Calculated properties

## PdAsF$_6$Br in P1
r²SCAN+rVV10 results
E$_{exf}$ per unit area: 16.1 meV/Å²
energy of exfoliation: 59 meV atom⁻¹
electrostatic potential step across the monolayer: 0.07 eV
geometric thickness of one layer (without vdW radii): 2.65 Å

## MnSb2Se4 in C2/m
r²SCAN+rVV10 results
E$_{exf}$ per unit area: 24.3 meV/Å²
E$_{exf}$ (no vdW term): 8.81 meV/Å²